Computed values

## Hf2PtSe3STe2 in Cm
r2SCAN+D3(BJ) results
unit cell volume (Z = 2): 454.6 Å³
volume per atom: 25.26 Å³